Simulation summary

Q: What does r²SCAN give for Na2Sm2Ti3O10 in I4/mmm?
A: The electron density of states mass is 1.2 m_e, the effective density of conduction states at 300 K is 3.1e+19 per cm³, the distance to the next conduction band is 0.16 eV, the hole mass is 3.0 m_e, the hole density of states mass is 4.8 m_e and the effective density of valence states at 300 K is 2.7e+20 per cm³.

Task: estimate the r²SCAN result for La2MgNbO6 in #14.
Answer: electron density of states mass 4.2 m_e, effective density of conduction states at 300 K 2.2e+20 per cm³, distance to the next conduction band of its spin 0.00 eV, distance to the conduction bottom of the other spin 0.23 eV, hole mass 5.1 m_e and hole density of states mass 5.4 m_e

Task: estimate the r²SCAN result for NbO6TaZn in #163.
Answer: electron density of states mass 2.0 m_e, effective density of conduction states at 300 K 7.2e+19 per cm³, distance to the next conduction band 0.22 eV, hole mass 2.0 m_e, hole density of states mass 11 m_e and effective density of valence states at 300 K 8.7e+20 per cm³

Task: estimate the r2SCAN+rVV10 result for Br9Rb3Rh2 in #194.
Answer: electron density of states mass 2.6 m_e, effective density of conduction states at 300 K 1.1e+20 per cm³, distance to the next conduction band 0.00 eV, hole mass 6.6 m_e, hole density of states mass 9.9 m_e and effective density of valence states at 300 K 7.9e+20 per cm³

Task: estimate the r2SCAN+rVV10 result for Er2S6SbTl3 in #12.
Answer: electron density of states mass 0.37 m_e, effective density of conduction states at 300 K 5.6e+18 per cm³, distance to the next conduction band 1.05 eV, hole mass 0.51 m_e, hole density of states mass 0.52 m_e and effective density of valence states at 300 K 9.4e+18 per cm³

Q: What does r²SCAN give for AgO8RbSe2 in #12?
A: The electron density of states mass is 9.3 m_e, the effective density of conduction states at 300 K is 7.1e+20 per cm³, the distance to the next conduction band is 4.19 eV, the hole mass is 4.6 m_e, the hole density of states mass is 16 m_e and the effective density of valence states at 300 K is 1.6e+21 per cm³.

Q: What does r2SCAN+U give for CdCoTeO6 in P-31c?
A: The electron density of states mass is 7.6 m_e, the effective density of conduction states at 300 K is 5.3e+20 per cm³, the distance to the next conduction band of its spin is 0.00 eV, the hole mass is 7.4 m_e, the hole density of states mass is 13 m_e and the effective density of valence states at 300 K is 1.1e+21 per cm³.

Task: estimate the r²SCAN result for AuH3Rb in #139.
Answer: electron density of states mass 3.1 m_e, effective density of conduction states at 300 K 1.4e+20 per cm³, distance to the next conduction band 0.80 eV, hole mass 0.45 m_e, hole density of states mass 1.7 m_e and effective density of valence states at 300 K 5.6e+19 per cm³

Q: What does r²SCAN give for Ba3F2O5Y2 in #139?
A: The electron density of states mass is 0.57 m_e, the effective density of conduction states at 300 K is 1.1e+19 per cm³, the distance to the next conduction band is 0.05 eV, the hole mass is 1.4 m_e, the hole density of states mass is 4.7 m_e and the effective density of valence states at 300 K is 2.6e+20 per cm³.

Q: What does r2SCAN+U give for AtBaNiO6 in #5?
A: The electron density of states mass is 2.5 m_e, the effective density of conduction states at 300 K is 9.8e+19 per cm³, the distance to the next conduction band of its spin is 0.57 eV, the distance to the conduction bottom of the other spin is 0.23 eV, the hole mass is 5.8 m_e and the hole density of states mass is 4.2 m_e.

Q: What does r2SCAN+rVV10 give for In2Te6Zn3 in #146?
A: The electron density of states mass is 0.16 m_e, the effective density of conduction states at 300 K is 1.6e+18 per cm³, the distance to the next conduction band is 0.66 eV, the hole mass is 0.92 m_e, the hole density of states mass is 1.7 m_e and the effective density of valence states at 300 K is 5.7e+19 per cm³.

Task: estimate the r2SCAN+U result for RaCoOsO6 in P312.
Answer: electron density of states mass 6.3 m_e, effective density of conduction states at 300 K 4e+20 per cm³, distance to the next conduction band of its spin 0.00 eV, hole mass 9.0 m_e, hole density of states mass 8.6 m_e and effective density of valence states at 300 K 6.4e+20 per cm³